We ran DFT-r2SCAN on CdS2O4As2F12 (Fdd2, orthorhombic) and found that its elastic constant C11 is 31.6 GPa, its elastic constant C12 is 13.4 GPa, its elastic constant C13 is 10.2 GPa, its elastic constant C22 is 37.7 GPa, its elastic constant C23 is 10.1 GPa and its elastic constant C33 is 19.3 GPa.

When IrCoCa2 (R3m, rhombohedral) is calculated with r²SCAN+rVV10, the elastic constant C11 is 123 GPa, the elastic constant C12 is 51.9 GPa, the elastic constant C13 is 13.9 GPa, the elastic constant C33 is 38.4 GPa, the elastic constant C44 is 7.6 GPa and the elastic constant C14 is 3.0 GPa.

We ran DFT-r2SCAN on Zn3Rh2Ti3 (P-62m, hexagonal) and found that its elastic constant C11 is 212 GPa, its elastic constant C12 is 113 GPa, its elastic constant C13 is 103 GPa, its elastic constant C33 is 206 GPa and its elastic constant C44 is 61.1 GPa.

We ran r²SCAN+U and HSE06 on In2CoGeO6 (R3, rhombohedral) and found that its elastic constant C15 is 3.3 GPa.

We ran DFT-r2SCAN on ZrLaGe3 (P6_3/mmc, hexagonal) and found that its elastic constant C11 is 192 GPa, its elastic constant C12 is 61.5 GPa, its elastic constant C13 is 47.7 GPa, its elastic constant C33 is 157 GPa and its elastic constant C44 is 54.8 GPa.

When Ni(IO3)2·2H2O (Pbca, orthorhombic) is calculated with r²SCAN+rVV10, the elastic constant C44 is 24.4 GPa, the elastic constant C55 is 16.1 GPa and the elastic constant C66 is 19.6 GPa.

We ran DFT-r2SCAN on NbCuO3 (R-3, rhombohedral) (remark: elastically unstable) and found that its elastic constant C15 is -11.9 GPa.

When Sr6Ba (P-1, triclinic) is calculated with DFT-r2SCAN, the elastic constant C11 is 26.3 GPa, the elastic constant C12 is 5.7 GPa, the elastic constant C13 is 1.8 GPa, the elastic constant C22 is 21.7 GPa, the elastic constant C23 is 8.4 GPa and the elastic constant C33 is 24.1 GPa.

We ran r²SCAN+rVV10 on C12H14Cu3N16O6 (P-1, triclinic) and found that its elastic constant C44 is 12.7 GPa, its elastic constant C55 is 10.4 GPa, its elastic constant C66 is 8.6 GPa, its elastic constant C14 is 3.6 GPa, its elastic constant C15 is -1.2 GPa and its elastic constant C16 is -3.8 GPa.

We ran r²SCAN+U on Ca5CoO6 (C2/m) and found that its elastic constant C44 is 70.4 GPa, its elastic constant C55 is 77.6 GPa, its elastic constant C66 is 74.7 GPa, its elastic constant C15 is -0.4 GPa, its elastic constant C25 is -3.4 GPa and its elastic constant C35 is 0.9 GPa.

We ran r²SCAN+U on Co3B7O13I (R3c, rhombohedral) and found that its elastic constant C11 is 298 GPa, its elastic constant C12 is 83.6 GPa, its elastic constant C13 is 89.7 GPa, its elastic constant C33 is 273 GPa, its elastic constant C44 is 95.0 GPa and its elastic constant C14 is -11.2 GPa.

When MnGdCsSe3 (Cmcm, orthorhombic) is calculated with r²SCAN+rVV10, the elastic constant C11 is 61.4 GPa, the elastic constant C12 is 15.6 GPa, the elastic constant C13 is 12.2 GPa, the elastic constant C22 is 35.5 GPa, the elastic constant C23 is 11.2 GPa and the elastic constant C33 is 80.1 GPa.

We ran r²SCAN+rVV10 on PdAs2F12 (P-1, triclinic) and found that its elastic constant C45 is -5.8 GPa, its elastic constant C46 is 1.3 GPa and its elastic constant C56 is 3.5 GPa.

We ran r²SCAN+rVV10 on Bi2Hg (C2/c, monoclinic) and found that its elastic constant C11 is 62.1 GPa, its elastic constant C12 is 15.2 GPa, its elastic constant C13 is 35.3 GPa, its elastic constant C22 is 96.1 GPa, its elastic constant C23 is 29.3 GPa and its elastic constant C33 is 58.0 GPa.

When hexagonal SnFe3 is calculated with DFT-r2SCAN, the elastic constant C11 is 176 GPa, the elastic constant C12 is 75.8 GPa, the elastic constant C13 is 72.5 GPa, the elastic constant C33 is 253 GPa and the elastic constant C44 is 42.3 GPa.

When SnIr3La6 (P2_1/m, monoclinic) is calculated with DFT-r2SCAN, the elastic constant C11 is 67.2 GPa, the elastic constant C12 is 46.6 GPa, the elastic constant C13 is 46.0 GPa, the elastic constant C22 is 95.7 GPa, the elastic constant C23 is 52.8 GPa and the elastic constant C33 is 78.2 GPa.

When PtNiV (Pmmm, orthorhombic) is calculated with DFT-r2SCAN, the elastic constant C44 is 152 GPa, the elastic constant C55 is 70.4 GPa and the elastic constant C66 is 154 GPa.

When MgPtSn (F-43m) is calculated with DFT-r2SCAN, the elastic constant C11 is 149 GPa, the elastic constant C12 is 79.9 GPa and the elastic constant C44 is 37.8 GPa.

We ran DFT-r2SCAN on K3InI6O18 (P-1, triclinic) and found that its elastic constant C24 is -0.4 GPa, its elastic constant C25 is -2.0 GPa, its elastic constant C26 is 2.4 GPa, its elastic constant C34 is -3.3 GPa, its elastic constant C35 is 1.9 GPa and its elastic constant C36 is 3.0 GPa.

We ran r²SCAN+U on NiPO4 (Pnma) and found that its elastic constant C11 is 151 GPa, its elastic constant C12 is 13.9 GPa, its elastic constant C13 is 34.1 GPa, its elastic constant C22 is 171 GPa, its elastic constant C23 is 15.9 GPa and its elastic constant C33 is 150 GPa.

When SnNi2Tb2 (Immm, orthorhombic) is calculated with DFT-r2SCAN, the elastic constant C11 is 148 GPa, the elastic constant C12 is 87.2 GPa, the elastic constant C13 is 89.4 GPa, the elastic constant C22 is 134 GPa, the elastic constant C23 is 65.9 GPa and the elastic constant C33 is 119 GPa.

We ran DFT-r2SCAN on Mg2CoRhSb2 (Ibam) and found that its elastic constant C11 is 142 GPa, its elastic constant C12 is 51.2 GPa, its elastic constant C13 is 49.4 GPa, its elastic constant C22 is 162 GPa, its elastic constant C23 is 50.7 GPa and its elastic constant C33 is 156 GPa.

When SnCaSr2N (P4/mmm, tetragonal) is calculated with r²SCAN+rVV10, the elastic constant C11 is 90.6 GPa, the elastic constant C12 is 20.2 GPa, the elastic constant C13 is 35.1 GPa, the elastic constant C33 is 97.7 GPa, the elastic constant C44 is 43.2 GPa and the elastic constant C66 is 30.1 GPa.

We ran DFT-r2SCAN on Ir2CoSc3 (P-3m1, trigonal) and found that its elastic constant C11 is 252 GPa, its elastic constant C12 is 102 GPa, its elastic constant C13 is 98.8 GPa, its elastic constant C33 is 253 GPa, its elastic constant C44 is 71.4 GPa and its elastic constant C14 is -4.2 GPa.

We ran DFT-r2SCAN on TiNb10 (C2/m) and found that its elastic constant C46 is -18.3 GPa.

When AgC12N2H8Cl (C2, monoclinic) is calculated with r²SCAN+rVV10 and r²SCAN, the elastic constant C46 is -2.6 GPa.

When Er2S3 (Pnma, orthorhombic) is calculated with DFT-r2SCAN, the elastic constant C11 is 166 GPa, the elastic constant C12 is 52.0 GPa, the elastic constant C13 is 68.9 GPa, the elastic constant C22 is 175 GPa, the elastic constant C23 is 53.3 GPa and the elastic constant C33 is 116 GPa.

We ran DFT-r2SCAN on RuSi64 (P-43m) and found that its elastic constant C11 is 166 GPa, its elastic constant C12 is 63.3 GPa and its elastic constant C44 is 78.5 GPa.

We ran DFT-r2SCAN on Cs2KCoC6N6 (P2_1/c, monoclinic) and found that its elastic constant C11 is 21.5 GPa, its elastic constant C12 is 16.8 GPa, its elastic constant C13 is 11.7 GPa, its elastic constant C22 is 29.5 GPa, its elastic constant C23 is 10.9 GPa and its elastic constant C33 is 28.1 GPa.

We ran r²SCAN+U on ZrCrCa2O6 (P2_1/c, monoclinic) and found that its elastic constant C46 is 4.7 GPa.

When GeAs4Te7 (P-3m1, trigonal) is calculated with r²SCAN+rVV10, the elastic constant C11 is 100 GPa, the elastic constant C12 is 21.9 GPa, the elastic constant C13 is 22.5 GPa, the elastic constant C33 is 37.6 GPa, the elastic constant C44 is 25.8 GPa and the elastic constant C14 is 13.1 GPa.

When Pt2NiF8 (C2/m, monoclinic) is calculated with r²SCAN+U, the elastic constant C46 is 2.9 GPa.